Simulation summary

Cs3RbS (Pm-3m) by r2SCAN+rVV10 => ΔE_f -0.63 eV atom⁻¹
Fr2NaInI6 (#225) by r2SCAN+rVV10 => ΔE_f -1.25 eV atom⁻¹
Ta2RhAl5 (#123) by r2SCAN => ΔE_f -0.30 eV atom⁻¹
InBP2 (R-3m) by PBEsol => ΔE_f 0.34 eV atom⁻¹
BaRh2Bi2 (I4/mmm) by r2SCAN+rVV10 => ΔE_f -0.48 eV atom⁻¹
CsBOS (R3m) by r2SCAN+rVV10 => ΔE_f -1.77 eV atom⁻¹
Sc4Ni3Al4Si4 (I4/mmm) by PBE => ΔE_f -0.65 eV atom⁻¹
ScTiC2 (#166) by r2SCAN => ΔE_f -0.63 eV atom⁻¹
K2Sr2ThO5 (C2/m) by r2SCAN => ΔE_f -2.85 eV atom⁻¹
InGaTe2, two-dimensional structure by PET-MAD-S 1.6+D3(BJ) (machine-learned potential) => ΔE_f -0.37 eV atom⁻¹
CaMn2O4 (#70) by HSE06 => ΔE_f -2.27 eV atom⁻¹
CsKPtTe2 (#63) by optB86b-vdW => ΔE_f -0.70 eV atom⁻¹